Simulation summary

Calculations on Hg2Ag5Cl9 [C2/m, monoclinic] (gap: HSE06, wavelength: 589, thickness: 500) with r2SCAN with independent particles and HSE06's gap, at 589 nm yield a n at 589 nm (for ħω < direct Eg) of 2.06 and an optical birefringence at λ = 589 nm (provided ħω is below the direct bandgap) of 0.238.
Calculations on CdCN2 [R-3m] (gap: HSE06, wavelength: 589, thickness: 500) with r2SCAN with independent particles and HSE06's gap, at 589 nm yield a n at 589 nm (for ħω < direct Eg) of 2.07 and an optical birefringence at λ = 589 nm (provided ħω is below the direct bandgap) of 0.733.